At the r²SCAN level, CdGaPS (R3m) shows a bulk modulus B of 72 GPa. At the r²SCAN level, Y6PSe2S3 (C2/m) shows a bulk modulus B of 90 GPa. At the GGA-PBEsol level, Y2S2Te (P-3m1) shows a bulk modulus B of 67 GPa. According to GGA-PBEsol, Ti4CrMoNi2 (P4/mmm) has a bulk modulus B of 177 GPa. At the r²SCAN level, Sc2BiTe (Pbcm) shows a bulk modulus B of 64 GPa. At the r²SCAN level, CaLaO(BO3) (Pnma) shows a bulk modulus B of 101 GPa. According to revPBE+D3, galenobismutite (PbBi2S4) has a bulk modulus B of 58 GPa. Measurements on PbBi2S4 (Pnma) find a bulk modulus of 51 GPa (galenobismutite, single crystal, third-order Birch-Murnaghan fit to 20.9 GPa, X-ray diffraction under pressure). According to r²SCAN, LaScNi2Si4 (Amm2) has a bulk modulus B of 125 GPa. At the r²SCAN level, Sc5RhIr4 (P4/mmm) shows a bulk modulus B of 175 GPa. According to r²SCAN, MnRu2O6 (P42/mnm) has a bulk modulus B of 253 GPa. According to r2SCAN+U, WReO6 (Fm-3m) (no spin) has a bulk modulus B of 261 GPa. According to r²SCAN, Sc4CoGa3 (P4/mmm) has a bulk modulus B of 88 GPa. At the GGA-PBEsol level, Rb2CuAuC4 (Pmmm) shows a bulk modulus B of 32 GPa. At the r²SCAN level, Mg3Co3Si8 (F-43m) shows a bulk modulus B of 125 GPa. According to HSE, ordered Sr2Zn0.5Cd0.5Ge2OS6 (P-4) has a bulk modulus B of 44 GPa. At the PET-MAD-S 1.6 (machine-learned potential) level, LaBN2 (R-3m) shows a bulk modulus B of 102 GPa. According to r²SCAN, Ta2MoO6 (P42/mnm) has a bulk modulus B of 236 GPa. According to r2SCAN+rVV10, C11H18O4 (P21) has a bulk modulus B of 12 GPa. At the r2SCAN+U level, CaLaCuFeO5 (P4mm) shows a bulk modulus B of 112 GPa. According to GGA-PBEsol, HfV3C4 (Pm-3m) has a bulk modulus B of 294 GPa. At the rVV10 level, Cs2PdHg2Cl8 (C2/m) shows a bulk modulus B of 17 GPa. At the MACE-MPA-0 (machine-learned potential) level, LaMnAl (Imma) shows a bulk modulus B of 69 GPa. According to SevenNet-l3i5 (machine-learned potential), YAg4Ga (F-43m) has a bulk modulus B of 80 GPa. At the GGA-PBEsol level, Ir2Cu (I4/mmm) shows a bulk modulus B of 276 GPa.